First-principles data

Within revTPSS, Ta3Fe in P4/mmm, tetragonal (remark: other calculations of this phase find no net moment) is found to have a magnetic moment of 0.52 μB/formula unit.